Calculations on tetragonal RbZr2PCl6 (#123) with DFT-PBEsol yield a cell volume V (10 atoms) of 247.5 Å³.

Calculations on Hf2NiAs (P21/m) with DFT-r2SCAN yield a unit cell volume (8 atoms) of 136.3 Å³.

With DFT-PBEsol, we obtain for orthorhombic ScTaPd6 (#38) a unit cell volume (Z = 6) of 724.2 Å³.

Calculations on BaNiSb2 (Cccm) with DFT-PBE yield a volume of the unit cell (16 atoms) of 455.4 Å³.

With DFT-PBEsol, we obtain for rhombohedral Hf3ZrO8 (#166) a unit cell volume (hexagonal axes, 36 atoms) of 382.2 Å³.

With PBE+U, we obtain for Li3Mn4CoO8 (C2/m) a volume of the conventional unit cell of 311.0 Å³, a number of atoms in the cell of 32 and a volume per atom of 9.720 Å³.

With r2SCAN+U+rVV10, we obtain for trigonal CsDyMnCl6 (#149) a volume of the unit cell of 299.2 Å³, a number of atoms in the cell of 9 and a volume per atom of 33.25 Å³.

With DFT-PBEsol, we obtain for LiAgS2 (Pnnm) a cell volume V of 143.7 Å³ and a number of atoms in the cell of 8.

Calculations on Ge2TeI2 (R-3m) with r2SCAN+rVV10 yield a unit cell volume (hexagonal axes) of 475.9 Å³ and a number of atoms in the cell of 15.

With DFT-HSE06, we obtain for rhombohedral AuSn2 (#166) (remark: doubtful) a unit cell volume (hexagonal axes, Z = 3) of 227.1 Å³.

Calculations on UVC2 (R-3m) with DFT-r2SCAN yield a cell volume V (hexagonal axes) of 139.2 Å³, a number of formula units Z of 3 and a volume per atom of 11.60 Å³.

With DFT-PBE, we obtain for GdRhPdSn (F-43m) a volume of the unit cell (Z = 4) of 310.4 Å³ and a volume per atom of 19.40 Å³.

With DFT-PBE, we obtain for La4N2S3 (C2/m) a cell volume of 456.7 Å³ and a number of atoms in the cell of 18.

Calculations on SnGeO4 (I41md) with PBEsol+D3(BJ) yield a unit-cell volume (24 atoms) of 264.1 Å³.

Calculations on LiNbO3-type ZnGeO3 with DFT-r2SCAN yield a unit-cell volume (hexagonal axes, 30 atoms) of 284.4 Å³.

Calculations on orthorhombic La2HfZrO7 (#74) with MACE-MPA-0 (machine-learned potential) yield a unit cell volume of 637.8 Å³ and a number of atoms in the cell of 44.

Calculations on orthorhombic Sc2Ag2AlGa (#38) with DFT-PBEsol yield a cell volume of 216.9 Å³ and a number of formula units Z of 2.

With r2SCAN+SOC, we obtain for trigonal Zr2TaC2N (#156) a conventional cell volume (Z = 1) of 72.70 Å³.

Calculations on PdPtAgGa (I4/mmm) with HISS yield a unit cell volume of 244.7 Å³ and a number of formula units Z of 4.

With HSE06+D3(BJ), we obtain for AgAsCO (P21/m) a cell volume (Z = 2) of 162.9 Å³.

Calculations on M'-YTaO4 with RPBE yield a unit cell volume of 157.9 Å³, a number of formula units Z of 2 and a volume per atom of 13.16 Å³.

With DFT-PBEsol, we obtain for BaSr3O3 (R3m) a cell volume (hexagonal axes, Z = 3) of 567.3 Å³ and a volume per atom of 27.02 Å³.

Calculations on rhombohedral Tl2Ga2SSe3 (#160) with DFT (LDA) yield a cell volume V (hexagonal axes) of 609.5 Å³, a number of formula units Z of 3 and a volume per atom of 25.40 Å³.

With MACE-MPA-0 (machine-learned potential), we obtain for trigonal Cu2ZnSiO4 (#164) a unit cell volume (Z = 1) of 87.07 Å³ and a volume per atom of 10.88 Å³.

With DFT-PBE, we obtain for hexagonal Cs2BaAsI (#194) a cell volume of 622.6 Å³ and a number of formula units Z of 2.

Calculations on tetragonal HfSiSe (#139) with r2SCAN+rVV10 yield a unit cell volume of 449.3 Å³ and a number of formula units Z of 8.

With PET-OMat-S (machine-learned potential), we obtain for ZrNiCuAl (P-3m1) a unit-cell volume (8 atoms) of 120.6 Å³.

With DFT-r2SCAN, we obtain for orthorhombic ThMoSi2 (#63) a volume of the unit cell of 306.7 Å³, a number of formula units Z of 4 and a volume per atom of 19.17 Å³.

With r2SCAN+rVV10, we obtain for trigonal MgSnI4 (#164) a unit-cell volume of 223.7 Å³, a number of atoms in the cell of 6 and a volume per atom of 37.28 Å³.

Calculations on tetragonal WO3 (#113) with DFT-r2SCAN yield a volume of the conventional unit cell (16 atoms) of 223.1 Å³.

Calculations on IrPt4Ag3 (P3m1) with DFT-PBEsol yield a cell volume V of 123.3 Å³ and a number of formula units Z of 1.

Calculations on rhombohedral La6MoO12 (#148) with MS1 yield a volume of the unit cell (hexagonal axes) of 911.5 Å³, a number of atoms in the cell of 57 and a volume per atom of 15.99 Å³.